First-principles data

Compound; Space group; Case; Functional; Remark; Result
SrLaVO4; Cmcm; -; GGA-PBEsol; -; ΔHf -2.97 eV per atom
CrRu2Zn2; I4/mmm; -; r²SCAN; -; "d(log moment)/d(log volume) 5.16; incompressibility K 165 GPa"
tetragonal Ca2NiAl4Sn2; I4/mmm; -; r²SCAN; -; "mean Bader basin volume V_Bader of Ca 14.7 Å3; mean Bader basin volume V_Bader of Ni 28.9 Å3; mean Bader basin volume V_Bader of Al 12.1 Å3; mean Bader basin volume V_Bader of Sn 41.5 Å3"
monoclinic HfO2; -; Y-Y pair (Y_Hf–Y_Hf); HSE; the host may rearrange around Y_Hf–Y_Hf(+1); net spin moment at charge +1 1 μ_B
Ag2CdGeTe2Se2; C2; interstitial H; r2SCAN+rVV10 with HSE06 band edges; -; "trap level Et − Ev (−/+) 0.68 eV; trap depth Ec − Et (−/+) 0.11 eV"
orthorhombic SrCmVO4; Aem2; -; r2SCAN+U; -; "effective mass of electrons along the crystallographic a axis 1.4 mₑ; electron effective mass along b 2.1 mₑ; me* along c 34 mₑ"
monoclinic CaTi(PO4)2; C2/m; CB electrons; HSE06 + SOC; -; "peak thermoelectric power factor per relaxation time at 300 K 18 ×10¹⁰ W/(m K² s); peak thermoelectric power factor per relaxation time at 600 K 23 ×10¹⁰ W/(m K² s); peak thermoelectric power factor per relaxation time at 900 K 24 ×10¹⁰ W/(m K² s)"
double perovskite La2MgTiO6; -; -; HSE; -; calculated band gap Eg 4.94 eV
TaH6C2O2Br3; P-1; -; HSE; -; calculated band gap Eg 3.57 eV
BaPb2SrO4; P4/mmm; -; GGA-PBEsol; -; atomic volume 18.0 Å3/atom
Ti2Ru3Al; P4/mmm; +3.6% biaxial strain in the (001) plane; GGA-PBEsol; -; lowest Γ-point phonon frequency excluding acoustic modes (imaginary reported as negative) 102.3 cm-1
CaB6O10; P21/c; at 600 K; r²SCAN; -; "κL along a in a single 100 nm grain 1.3 W m-1 K-1; grain-interior phonon thermal conductivity parallel to b at 100 nm grain size 2.0 W m-1 K-1; c-axis κph within one 100 nm crystallite 1.6 W m-1 K-1"